Simulation summary

We ran PET-OMAD-S (machine-learned potential) on Sn7C (space group P-43m, #215) and found that its CP(T = 300 K) is 187.44 J/(mol K) and its entropy S at T = 298.15 K is 320.72 J/(mol K).
In the lab, CuGaTe2 (I-42d) shows a linear thermal expansion coefficient of 6.9 10⁻⁶/K. When chalcopyrite copper gallium ditelluride (CuGaTe2) is calculated with PET-OMAD-S (machine-learned potential), the mean coefficient of linear thermal expansion at T = 300 K is 8.545 10⁻⁶/K, the Grüneisen constant γ at 300 K is 0.921, the CP(T = 300 K) is 96.64 J/(mol K) and the entropy S at T = 298.15 K is 164.04 J/(mol K).
Experimentally, CsBr (Pm-3m) has a standard entropy of 113 J/(mol K) (298 K). When CsBr (space group P63/mmc) (started as P63/mmc) is calculated with PBEsol, the entropy S at T = 298.15 K is 116.20 J/(mol K).
When YIrPdIn (space group F-43m, #216) is calculated with r2SCAN, the hull distance is 99 meV atom⁻¹, the E_coh is 5.15 eV atom⁻¹, the electronic DOS g(EF) is 0.46 per eV per atom, the band-structure Sommerfeld coefficient γ_band is 4.36 mJ/(mol K²), the calculated density is 11.15 g/cm3 and the ΔEf with SOC is -0.702 eV atom⁻¹.